1. Zr₂P₃O₁₂ (space group R3̄c, No. 167): DFT (r2SCAN) mean Zr Bader volume 10.0 Å3, mean P Bader volume 2.8 Å3, mean O Bader volume 17.3 Å3
2. LaAlH6 (space group R-3m), electrons: r2SCAN + spin-orbit coupling thermopower at 900 K for a doping level of 1e+18 cm⁻³ -728 uV/K, thermopower at 900 K for a doping level of 1e+19 cm⁻³ -530 uV/K, thermopower at 900 K for a doping level of 1e+20 cm⁻³ -337 uV/K, thermopower at 900 K for a doping level of 1e+21 cm⁻³ -168 uV/K
3. SrSnTe2 (space group R-3m), at 300 K: r2SCAN+rVV10 100 × F_cubic/F_harmonic at classical thermal displacements 24, four-phonon share of heat-carrying phonon scattering in per cent 23, percentage contribution of tunneling to thermal conductivity 11
4. PdRb₄SbCl₁₂ (space group P4/mmm, No. 123): hybrid DFT (HSE06) calculated band gap Eg 0.00 eV